Ag<sub>7</sub>Mg in No. 69
functional: LDA
cell volume: 515.5 Å³
number of atoms in the cell: 32

AgGaTe2 in I-42d
functional: r2SCAN+D3
cell volume (Z = 4): 482.1 Å³
volume per atom: 30.13 Å³

PdRuO<sub>4</sub> in No. 14
functional: r2SCAN
cell volume: 127.2 Å³
number of atoms in the cell: 12

In<sub>2</sub>Al<sub>2</sub>PSb<sub>3</sub> in No. 35
functional: rSCAN
cell volume: 472.3 Å³
number of formula units Z: 2

HfZrSiN<sub>3</sub> in No. 156
functional: PBE
cell volume: 63.68 Å³
number of atoms in the cell: 6

BaFeF<sub>4</sub> in No. 36
functional: PET-OMat-S (machine-learned potential)
cell volume (Z = 4): 389.1 Å³
volume per atom: 16.21 Å³

TiW<sub>2</sub>VC<sub>2</sub> in No. 6
functional: r2SCAN
cell volume: 72.68 Å³
number of atoms in the cell: 6

BaSc35As25S10 in Pmmm
functional: r2SCAN
cell volume: 1442 Å³
number of atoms in the cell: 71

cubic Laves phase HfZn<sub>2</sub>
functional: PET-OMat-S (machine-learned potential)
cell volume: 396.5 Å³
number of formula units Z: 8
volume per atom: 16.52 Å³

KHg4Ga5Se6S6 in P1
functional: r2SCAN
cell volume (Z = 1): 561.4 Å³

Bi<sub>11</sub>In<sub>20</sub>GaSe<sub>48</sub> in No. 22
functional: HSEsol
cell volume: 8973 Å³
number of formula units Z: 4

RbBC in No. 194
functional: r2SCAN
cell volume: 77.28 Å³
number of formula units Z: 2

PtSi in Fm-3m
functional: r2SCAN
cell volume (8 atoms): 126.6 Å³

ZnTe in F-43m
functional: MACE-MPA-0 (machine-learned potential)
cell volume: 238.9 Å³
number of atoms in the cell: 8

InPb<sub>2</sub>NbO<sub>6</sub> in No. 123
functional: r2SCAN
cell volume (Z = 1): 138.8 Å³

ordered Cd<sub>0.5</sub>Zn<sub>0.5</sub>Te in No. 160
functional: PBE
cell volume (hexagonal axes, 12 atoms): 393.8 Å³

Li<sub>2</sub>Cd<sub>3</sub>O<sub>4</sub> in No. 166
functional: r2SCAN
cell volume (hexagonal axes): 308.1 Å³
number of atoms in the cell: 27

Li2Fe3O5 in P1
functional: r2SCAN+U
cell volume (20 atoms): 186.8 Å³

ZrSn<sub>2</sub>S<sub>5</sub>Se in No. 156
functional: sX-LDA
cell volume: 204.8 Å³
number of atoms in the cell: 9
volume per atom: 22.76 Å³

SnSi<sub>2</sub>O<sub>6</sub> in No. 5
functional: SevenNet-l3i5 (machine-learned potential)
cell volume: 265.9 Å³
number of atoms in the cell: 18

SrSb4O6Br2 in I4/mmm
functional: SevenNet-l3i5+D3(BJ) (machine-learned potential)
cell volume: 457.5 Å³
number of formula units Z: 2
volume per atom: 17.60 Å³

Li<sub>5</sub>AuO<sub>2</sub>Te in No. 123
functional: PET-OMAD-S (machine-learned potential)
cell volume (9 atoms): 133.8 Å³
volume per atom: 14.86 Å³

r-TiAl<sub>2</sub>
functional: r2SCAN
cell volume: 376.8 Å³
number of formula units Z: 8

MgSnS<sub>2</sub> in No. 156
functional: SCAN
cell volume: 98.73 Å³
number of atoms in the cell: 4